{"formula": "YSc2GaC", "sg": "P4/mmm", "xc": "r2SCAN", "C_abs/V of a small sphere in water (400–700 nm) [μm²/μm³]": 12, "C_abs/V of a small sphere in water (700–1350 nm) [μm²/μm³]": 3.9}
{"formula": "hexagonal Hf3Nb2Sn3", "sg": "No. 193", "xc": "r2SCAN", "C_abs/V of a small sphere in water (400–700 nm) [μm²/μm³]": 14, "C_abs/V of a small sphere in water (700–1350 nm) [μm²/μm³]": 4.4}
{"formula": "V12MoSi3", "sg": "Pmmm", "xc": "r2SCAN", "C_abs/V of a small sphere in water (400–700 nm) [μm²/μm³]": 11, "C_abs/V of a small sphere in water (700–1350 nm) [μm²/μm³]": 3.1}
{"formula": "tetragonal ScRu2Si2", "sg": "No. 139", "xc": "r2SCAN", "C_abs/V of a small sphere in water (400–700 nm) [μm²/μm³]": 16, "C_abs/V of a small sphere in water (700–1350 nm) [μm²/μm³]": 7.6}